We ran r²SCAN on K2CdSnS4 [C2, No. 5] (-0.8% uniaxial strain along [010]) and found that its maximum first-shell K–neighbour separation r_max is 3.549 Å and its average lateral strain is 0.299 %.